Simulation summary

| Compound | Symmetry | Functional | Electrons per atom (filled shells, Cs 5p) | Band centre from the valence band top (filled shells, Cs 5p) [eV] | Electrons per atom (filled shells, Tl 6s) | Band centre from the valence band top (filled shells, Tl 6s) [eV] | Electrons per atom (filled shells, Tl 6p) | Band centre from the valence band top (filled shells, Tl 6p) [eV] |
|---|---|---|---|---|---|---|---|---|
| CsTlGe2F6 | C2/c, No. 15 | r2SCAN | 6.0 | -6.67 | 1.9 | -3.16 | 0.4 | -3.95 |